Q: What does r²SCAN give for the strontium calcium indium nitride Sr2Ca2In2N (space group I41/amd, No. 141)?
A: The unit cell volume is 770.6 Å³, the number of atoms in the cell is 28 and the volume per atom is 27.52 Å³.

Q: What does r²SCAN give for HfCo3Si2 (space group Pmmn)?
A: The conventional cell volume is 452.5 Å³ and the number of formula units Z is 6.

Q: What does GGA-PBEsol give for ZrMo2C (space group Cmmm)?
A: The unit cell volume is 116.7 Å³, the number of formula units Z is 2 and the volume per atom is 14.59 Å³.

Q: What does r²SCAN+D3(BJ) give for La2CI2 (space group P-3m1)?
A: The cell volume (Z = 1) is 158.4 Å³ and the volume per atom is 31.68 Å³.

Task: estimate the r²SCAN result for HfNbCu (space group P4/nmm).
Answer: unit-cell volume 102.8 Å³, number of formula units Z 2 and volume per atom 17.13 Å³

Q: What does SevenNet-l3i5+D3(BJ) (machine-learned potential) give for I4 N4 Th3 Zr1 (space group I4mm, No. 107)?
A: The volume of the conventional unit cell is 597.2 Å³ and the number of formula units Z is 2.

Task: estimate the r²SCAN+D4 result for Al1 As1 Cl7 Li1 (space group P63mc, No. 186).
Answer: cell volume 635.4 Å³, number of atoms in the cell 20 and volume per atom 31.77 Å³

Task: estimate the GGA-PBEsol result for the calcium scandium iron oxide Ca2ScFe3O8 (space group Cm, No. 8) (remark: doubtful).
Answer: cell volume V (28 atoms) 294.1 Å³

Task: estimate the GGA-PBEsol result for L1₁-ordered PtCu.
Answer: unit cell volume (hexagonal axes, 6 atoms) 80.42 Å³ and volume per atom 13.40 Å³

Task: estimate the r²SCAN+U result for Cl1 F4 Li1 Np1 (space group C2/m, No. 12).
Answer: volume of the conventional unit cell 479.4 Å³ and number of atoms in the cell 28

Task: estimate the r²SCAN result for Ge3 Mg6 Si1 (space group Imma, No. 74).
Answer: unit cell volume 779.6 Å³ and number of formula units Z 4

Q: What does r²SCAN+rVV10 give for the cobalt carbide CoC (space group P-3m1, No. 164)?
A: The volume of the unit cell (Z = 24) is 460.3 Å³.